DFT results

TaNbP2 (P1) by r2SCAN meta-GGA → unit cell volume 190.1 Å³, number of atoms in the cell 12
Ga2Te5 (No. 87) by DFT-LDA → conventional cell volume 405.9 Å³, number of atoms in the cell 14, volume per atom 28.99 Å³
BaPd2SrZn2 (No. 164) by r2SCAN meta-GGA → unit cell volume 151.3 Å³, number of atoms in the cell 6
Bi2CsCuS4 (No. 36) by r2SCAN+rVV10 → volume of the conventional unit cell (Z = 4) 827.5 Å³
AlTi (Cmme) by r2SCAN meta-GGA → conventional cell volume 130.8 Å³, number of atoms in the cell 8
Ag4InSbSn2 (No. 25) by DFT (PBEsol) → unit cell volume 171.0 Å³, number of atoms in the cell 8
CsCl-type FeV by rSCAN (remark: doubtful) → unit cell volume (2 atoms) 25.17 Å³, volume per atom 12.59 Å³
Ag6Pb6Au2BiSb (Amm2) by r2SCAN meta-GGA → cell volume V (Z = 2) 813.0 Å³
LuBiO3 (R3c) by r2SCAN meta-GGA → conventional cell volume (hexagonal axes, 30 atoms) 457.5 Å³, volume per atom 15.25 Å³
CdFe2Ti8Zn (No. 139) by r2SCAN meta-GGA → cell volume (24 atoms) 374.7 Å³
Al3InSb4 (No. 215) by PET-OMAD-S+D3(BJ) (machine-learned potential) → unit cell volume 235.0 Å³, number of formula units Z 1
Pb4Te3Se (Pm-3m) by DFT (PBEsol) → conventional cell volume (8 atoms) 257.4 Å³